First-principles data

Crystal & Symmetry & System & Theory & Remark & Result & experiment \\
\hline
BaY4Si5O17 & P21/m & zirconium on the yttrium site (Zr_Y), crystallographic site 4f, (x, y, z) = (0.35, 0.66, 0.02) & r²SCAN with HSE06 band edges & - & transition level above valence band (+1/0) 5.29 eV; transition level below conduction band (+1/0) 1.35 eV; transition level above valence band (0/-1) 6.43 eV; transition level below conduction band (0/-1) 0.21 eV & - \\
SrGeO3 & P-1 & nitrogen on the oxygen site (N_O), atomic position 2i: 0.31, 0.63, 0.67 & HSE06 & - & transition level above valence band (+3/+1) 0.94 eV; transition level below conduction band (+3/+1) 4.31 eV; transition level above valence band (+1/0) 1.87 eV; transition level below conduction band (+1/0) 3.38 eV; transition level above valence band (0/-1) 2.31 eV; transition level below conduction band (0/-1) 2.93 eV & - \\
4H-SiC & - & vanadium on the silicon site, 2a (0, 0, 0) & r²SCAN with HSE06 band edges & - & transition level above valence band (+1/0) 1.48 eV; transition level below conduction band (+1/0) 1.66 eV; transition level above valence band (0/-1) 2.23 eV; transition level below conduction band (0/-1) 0.91 eV & SiC (4H, P63mc): defect level above the valence band 1.4 eV (for V, donor), defect level below the conduction band 1.42 eV (for V, donor, V5+/V4+, Hall effect), defect level below the conduction band 0.97 eV (for V, acceptor, V4+/V3+, approximate, radiotracer DLTS), defect level below the conduction band 0.97 eV (for V, acceptor, V4+/V3+, radiotracer DLTS) \\
fergusonite LuNbO4 & - & chlorine on the oxygen site (Cl_O), 8f site, fractional coordinates 0.17, 0.29, 0.66 & HSE06 & further charges may be stable & transition level above valence band (+1/0) 3.90 eV; transition level below conduction band (+1/0) 1.32 eV; transition level above valence band (0/-1) 3.96 eV; transition level below conduction band (0/-1) 1.27 eV & - \\
K2UO4 & I4/mmm & strontium on the potassium site (Sr_K) & HSE06 & - & transition level above valence band (+1/0) 3.15 eV; transition level below conduction band (+1/0) 0.77 eV & - \\
Cd4Te3Se & P-43m & Li on Cd's site & HSE06 & - & transition level above valence band (0/-1) 0.08 eV; transition level below conduction band (0/-1) 1.36 eV & - \\
RbSbS2 & P-1 & vacant antimony site (Va_Sb), atomic position 2i: 0.31, 0.42, 0.85 & r²SCAN+rVV10 with HSE06 band edges & further charges may be stable & transition level above valence band (+3/+1) 0.12 eV; transition level below conduction band (+3/+1) 2.58 eV; transition level above valence band (+1/-1) 1.14 eV; transition level below conduction band (+1/-1) 1.56 eV; transition level above valence band (-1/-3) 1.66 eV; transition level below conduction band (-1/-3) 1.04 eV & - \\
Cd3BeS4 & P-43m & F on S's site & HSE06 & - & transition level above valence band (+1/-1) 1.89 eV; transition level below conduction band (+1/-1) 0.87 eV & - \\
BaMg3TiN4 & Cm & vacant nitrogen site (Va_N), 2a (0.62, 0, 0.37) & r²SCAN with HSE06 band edges & further charges may be stable & transition level above valence band (+3/+2) 0.62 eV; transition level below conduction band (+3/+2) 2.71 eV; transition level above valence band (+2/+1) 1.44 eV; transition level below conduction band (+2/+1) 1.89 eV; transition level above valence band (+1/0) 2.66 eV; transition level below conduction band (+1/0) 0.67 eV & - \\
C & Fd-3m & boron-tin pair (B_C–Sn_C) & r²SCAN & - & transition level above valence band (+1/0) 0.79 eV; transition level above valence band (0/-1) 2.02 eV & - \\
ZnP4 & P41212 & sulfur on the phosphorus site (S_P), Wyck. 8b, frac. coords. 0.01 0.9 0.13 & r²SCAN with HSE06 band edges & - & transition level above valence band (+1/-1) 1.09 eV; transition level below conduction band (+1/-1) 0.46 eV & - \\
B-Ta2O5 & C2/c & erbium on the tantalum site (Er_Ta) & DD-RSH-CAM & further charges may be stable; 4f levels left out & transition level above valence band (0/-1) 1.55 eV; transition level below conduction band (0/-1) 4.15 eV; transition level above valence band (-1/-2) 2.10 eV; transition level below conduction band (-1/-2) 3.61 eV & - \\
Ga2AlN3 & Imm2 & antisite nitrogen on the gallium sublattice (N_Ga) & HSE06 & - & transition level above valence band (-1/-2) 3.63 eV; transition level below conduction band (-1/-2) 0.14 eV & - \\
A-type La2O3 & - & hafnium-vacancy pair (Hf_La–Va_O) & PBE0 & - & transition level above valence band (+3/+2) 4.45 eV; transition level above valence band (+2/+1) 4.57 eV & - \\
InGaZnO4 & P2/m & aluminum-fluorine pair (Al_Zn–F_i), ordered alloy phase & r²SCAN & the host may rearrange around Al_Zn–F_i(+1) & transition level above valence band (+1/0) -0.12 eV & - \\
Zn3Se2S & Cc & vacant selenium site (Va_Se), 4a (0.38, 0.25, 0.63) & DD-RSH-CAM & further charges may be stable & transition level above valence band (+2/0) 1.81 eV; transition level below conduction band (+2/0) 1.50 eV & - \\
Ta2O3(TeO3)2 & P21/c & fluorine on the oxygen site (F_O), Wyckoff position 4e at (0.28, 0.07, 0.91) & r²SCAN with HSE06 band edges & further charges may be stable & transition level above valence band (+1/0) 3.40 eV; transition level below conduction band (+1/0) 1.28 eV & - \\
wurtzite AlN & P63mc & N vacancy & HSE06 & - & transition level above valence band (0/-1) 4.77 eV; transition level below conduction band (0/-1) 0.83 eV; transition level above valence band (-1/-2) 5.44 eV; transition level below conduction band (-1/-2) 0.16 eV & - \\
LaPdSbO6 & P312 & iron on the antimony site (Fe_Sb) & r²SCAN with HSE06 band edges & - & transition level above valence band (+1/0) 0.92 eV; transition level below conduction band (+1/0) 2.63 eV; transition level above valence band (0/-1) 2.33 eV; transition level below conduction band (0/-1) 1.22 eV; transition level above valence band (-1/-2) 2.61 eV & - \\
K4GeSe4 & P-43n & hydrogen interstitial defect (H_i) & HSE06 & - & transition level above valence band (+1/0) 2.27 eV; transition level below conduction band (+1/0) 0.97 eV; transition level above valence band (0/-1) 2.39 eV; transition level below conduction band (0/-1) 0.85 eV & - \\
CaTa2O(P4O13)(P2O7) & C2/m & vacant calcium site (Va_Ca) & HSE06 & further charges may be stable & transition level above valence band (+3/+2) 1.19 eV; transition level below conduction band (+3/+2) 3.63 eV; transition level above valence band (+2/+1) 1.37 eV; transition level below conduction band (+2/+1) 3.45 eV; transition level above valence band (+1/0) 1.53 eV; transition level below conduction band (+1/0) 3.29 eV & - \\
La2Si2O7 & C2/m & O vacancy, site 2c at 0 0 0.5 & r²SCAN with HSE06 band edges & further charges may be stable & transition level above valence band (+2/0) 4.30 eV; transition level below conduction band (+2/0) 1.92 eV & - \\
beta-Si3N4 & P63/m & Si on N's site next to Si on N's site & r²SCAN & Si_N–Si_N(-4) may not be converged; some electrons of Si_N–Si_N(-4) may be the host's own & transition level above valence band (-2/-4) 4.87 eV & - \\
B1 PbTe & - & antisite tellurium on the lead sublattice (Te_Pb) & r²SCAN+rVV10 with HSE06 band edges & further charges may be stable & transition level above valence band (+2/+1) 0.49 eV; transition level below conduction band (+2/+1) 0.66 eV; transition level above valence band (+1/-2) 0.57 eV; transition level below conduction band (+1/-2) 0.57 eV & - \\
LiCaYBr6 & P-31c & thulium on the calcium site (Tm_Ca) & r²SCAN+rVV10 with HSE06 band edges & further charges may be stable; 4f levels left out & transition level above valence band (+1/0) 4.38 eV; transition level below conduction band (+1/0) 0.83 eV & - \\
C20H44Li2N4 & P-1 & oxygen on the nitrogen site (O_N), atomic position 2i: 0.11, 0.59, 0.21 & HSE06 & - & transition level above valence band (+1/0) 1.68 eV; transition level below conduction band (+1/0) 2.65 eV; transition level above valence band (0/-1) 2.79 eV; transition level below conduction band (0/-1) 1.55 eV & - \\
In2S3 & R-3c & S vacancy & r²SCAN with HSE06 band edges & - & transition level above valence band (+2/+1) 1.37 eV; transition level below conduction band (+2/+1) 0.02 eV; transition level above valence band (+1/0) 1.39 eV; transition level below conduction band (+1/0) 0.00 eV & - \\
stannite Cu2CdSnS4 & - & antisite cadmium on the copper sublattice (Cd_Cu) & HSE06 & - & transition level above valence band (+1/0) 1.17 eV; transition level below conduction band (+1/0) 0.01 eV & - \\
Mg3TeO6 & R-3 & carbon on the oxygen site (C_O), 18f site, fractional coordinates 0.03, 0.2, 0.4 & HSE06 & further charges may be stable & transition level above valence band (0/-1) 3.89 eV; transition level below conduction band (0/-1) 1.21 eV; transition level above valence band (-1/-2) 5.06 eV; transition level below conduction band (-1/-2) 0.04 eV & - \\
Mg2TaN3 & C2/m & vacant nitrogen site (Va_N), Wyckoff position 8j (0.25, 0.17, 0.27) & DD-RSH-CAM & further charges may be stable & transition level above valence band (+3/+2) 1.34 eV; transition level below conduction band (+3/+2) 1.06 eV; transition level above valence band (+2/+1) 1.81 eV; transition level below conduction band (+2/+1) 0.59 eV; transition level above valence band (+1/0) 2.39 eV; transition level below conduction band (+1/0) 0.00 eV & - \\
ordered Cd0.25Zn0.75Se & P-43m & fluorine on the selenium site (F_Se) & r²SCAN with HSE06 band edges & - & transition level above valence band (+1/-1) 1.79 eV; transition level below conduction band (+1/-1) 0.30 eV & - \\
Ca2PdO4 & Pbam & La on Ca's site & DD-RSH-CAM & further charges may be stable & transition level above valence band (+1/0) 2.13 eV; transition level below conduction band (+1/0) 1.39 eV & - \\